Computed values

Task: estimate the DFT-r2SCAN result for CdCuPdLu (space group F-43m, #216).
Answer: unscreened plasma energy of free electrons 6.59 eV, lowest plasmon 12.05 eV, plasmonic quality −ε1/ε2 at 633 nm 3.3, sunlight absorbed by an opaque piece 24 %, daylight through a 10 nm film 64 % and mean interband ε2 from 800 to 2500 nm 34

Task: estimate the r2SCAN+rVV10 result for Mo(110)/tetragonal zirconia-structured ZrO<sub>2</sub>(101) (remark: this method failed a lab check: a work of adhesion's change between two substrates).
Answer: work of separation 1.84 J/m², work of adhesion (at most twice the metal's surface energy) 1.84 J/m² and contact angle 117 degrees

Q: What does DFT-r2SCAN give for AuPd<sub>7</sub>Se<sub>2</sub> (space group I4/mmm, #139)?
A: The volume is 17 Å³ per atom.

Task: estimate the DFT-r2SCAN result for trigonal TbAl2Ge2 (01-13) (space group P-3m1, #164).
Answer: work function 4.1 eV

Task: estimate the DFT (LDA) result for RhLa<sub>2</sub> (space group R-3m, #166) (-2.4% biaxial strain in the (0001) plane) (remark: doubtful: it relaxed to a cell whose proportions differ from the given one's by over 8%).
Answer: volume 28 Å³ per atom

Task: estimate the DFT-r2SCAN result for rhombohedral Na4ScPu3S8 (space group R-3m, #166).
Answer: energy of formation -1.9 eV per atom

Q: What does DFT-r2SCAN give for Al<sub>3</sub>PtLa<sub>2</sub> (space group R-3m, #166) (at 1 GPa)?
A: The volume is 21 Å³ per atom.

Task: estimate the r2SCAN+rVV10 result for Sn2Sb2O5 (space group P21/c).
Answer: volume 15 Å³ per atom